{"compound": "bilayer with In2Se3-tet on top of HfNBr", "method": "r²SCAN+rVV10 with HSE06 band edges", "conduction band offset ΔEc (positive if lower in the bottom layer) [eV]": 0.0371}